At the r²SCAN+rVV10 level, CeEuCuTeSe₂ in No. 63 shows an energy of formation of -1.6 eV per atom. At the HSE06 level, LaY₃Se₆ in No. 43 shows an energy of formation of -2.2 eV per atom. At the r²SCAN+U level, NaAc3Mn2O9 in P-3m1 shows an energy of formation of -2.9 eV per atom. According to r²SCAN, BaLa₂MnSeS₄ in No. 140 has an energy of formation of -2.2 eV per atom.